Calculated properties

Formula, Symmetry, Method, Remark, Result
L12 FePt3, -, mBEEF, not the ground state, unit cell volume 56.56 Å³; number of atoms in the cell 4; volume per atom 14.14 Å³
LiGaSe2, Pna2_1, r2SCAN, -, volume of the unit cell 375.0 Å³; number of formula units Z 4
TiMoCo8Al2, P3m1, r2SCAN, doubtful, conventional cell volume 146.4 Å³; number of formula units Z 1
MgSn3, P6_3/mmc, PET-OMat-S (machine-learned potential), -, unit cell volume (Z = 2) 208.6 Å³; volume per atom 26.07 Å³
Ta5Mo, Cmmm, r2SCAN, -, volume of the conventional unit cell 210.8 Å³; number of atoms in the cell 12; volume per atom 17.56 Å³
Ni3Ag3Al2, Pmm2, r2SCAN, -, cell volume V 110.1 Å³; number of formula units Z 1
Ra2BaUO6, P1, r2SCAN, -, unit-cell volume (20 atoms) 422.4 Å³
Cu2Sb, P4/nmm, r2SCAN, -, cell volume V 96.90 Å³; number of atoms in the cell 6
Mn3GeO6, R3, PBE, -, "cell volume (hexagonal axes, 30 atoms) 313.2 Å³; volume per atom 10.44 Å³"
Zr3Ti3GaSb2, P-62m, r2SCAN, -, conventional cell volume 179.5 Å³; number of atoms in the cell 9
In3AlP3Sb, Amm2, LDA, -, conventional cell volume 413.6 Å³; number of formula units Z 2
Cu2GaAlS4, I-42m, HSE06, -, unit-cell volume 300.1 Å³; number of formula units Z 2
Mg2HgSe2S, Cmc2_1, PBEsol, -, unit cell volume (Z = 4) 619.9 Å³
CaIn2Te4, I-42m, r2SCAN, -, unit cell volume 560.0 Å³; number of atoms in the cell 14
InGa3N3As, Cm, HISS, -, volume of the unit cell 229.6 Å³; number of atoms in the cell 16
V3WFe2, P4/mmm, MACE-MPA-0 (machine-learned potential), -, conventional cell volume 78.72 Å³; number of atoms in the cell 6